First-principles data

We ran PBE+U on RbFeGaF6 [Imma] and found that its volume of the conventional unit cell (Z = 4) is 576.7 Å³.
When ScYN2 [P4/mmm] is calculated with DFT-LDA, the cell volume (4 atoms) is 50.23 Å³ and the volume per atom is 12.56 Å³.
When zabuyelite (Li2CO3) is calculated with r2SCAN+rVV10, the volume of the unit cell is 227.0 Å³ and the number of formula units Z is 4.
We ran r2SCAN meta-GGA on LaAlO3 [P-1] and found that its cell volume V is 415.5 Å³, its number of atoms in the cell is 30 and its volume per atom is 13.85 Å³.
We ran r2SCAN meta-GGA on pseudocubic Si3P4 [P-43m] and found that its unit cell volume (Z = 1) is 131.3 Å³.
When GeSnF4 [P4/nmm] is calculated with rev-vdW-DF2, the unit cell volume is 182.7 Å³, the number of atoms in the cell is 12 and the volume per atom is 15.23 Å³.
When Hg4S2SeTe [P3m1] is calculated with PET-OMat-S (machine-learned potential), the cell volume V is 485.4 Å³, the number of formula units Z is 2 and the volume per atom is 30.34 Å³.
We ran MACE-MPA-0 (machine-learned potential) on V3N [P-6m2] and found that its unit cell volume is 46.38 Å³ and its number of atoms in the cell is 4.
When KSn3As3 [Pnma] is calculated with r2SCAN+rVV10, the unit cell volume (Z = 4) is 811.2 Å³.
When Ti2AgCu [P4mm] is calculated with r2SCAN meta-GGA, the volume of the conventional unit cell (Z = 1) is 61.88 Å³ and the volume per atom is 15.47 Å³.
We ran r2SCAN+U on TbVO3 [Pnma] and found that its volume of the conventional unit cell is 227.0 Å³ and its number of formula units Z is 4.
When Cd2HgZnTe3S [Pmm2] is calculated with DFT (PBEsol), the volume of the conventional unit cell is 239.2 Å³ and the number of atoms in the cell is 8.
When wurtzite CdS is calculated with DFT (PBEsol), the unit cell volume is 99.27 Å³ and the number of atoms in the cell is 4.
We ran RPBE on Ba4Cu3Ge20 [Pm-3n] and found that its conventional cell volume (54 atoms) is 1304 Å³ and its volume per atom is 24.15 Å³.
We ran r2SCAN+rVV10 on Mg4ZnSSe4 [P1] and found that its unit-cell volume is 245.2 Å³ and its number of atoms in the cell is 10.
We ran r2SCAN+rVV10 on HgPtSe [F-43m] and found that its volume of the conventional unit cell is 253.2 Å³, its number of formula units Z is 4 and its volume per atom is 21.10 Å³.